First-principles data

Formula, Symmetry, Theory, Remark, Result
tetragonal K₂ReICl₅, "I4mm, tetragonal", r²SCAN, another spin order may be lower, total spin moment 3.00 μB per formula unit
tetragonal CoPt₂Ni, "I4/mmm, tetragonal", MVS, -, magnetic moment 3.92 μB per formula unit
orthorhombic La₃NS₃, "Pnma, orthorhombic", r²SCAN+D4, -, total spin moment per formula unit 0.00 μB
tetragonal LaPt₂O₄, "P4₂/mmc, tetragonal", r²SCAN, -, total magnetic moment 0.00 μB/formula unit